DFT results

LaNdAl₆ (P6̄m2), point defect Hᵢ; DFT-r2SCAN (remark: 4f moments left out); E_bind (single H interstitial) 0.09 eV; ΔV_rel(H_i) 0.3 Å^3; total magnetic moment of the cell with one extra H atom relative to the pristine cell 0.00 μB